Calculated properties

- cubic Pa3Rh3Sb4 (I-43d), start: r²SCAN: GW (G0W0@r²SCAN) calculated VBM–CBM gap 0.84 eV
- trigonal ordered Mg0.5Cd0.5S0.5Te0.5 (P3m1), uniaxial [0001] strain of -0.5%: HSEsol calculated VBM–CBM gap 1.48 eV
- orthorhombic Fe5Ni6Pd (Cmmm): DFT (r2SCAN) calculated VBM–CBM gap 0.00 eV
- orthorhombic yttrium dioxycarbonate (Ama2): hybrid DFT (HSE06) calculated VBM–CBM gap 6.17 eV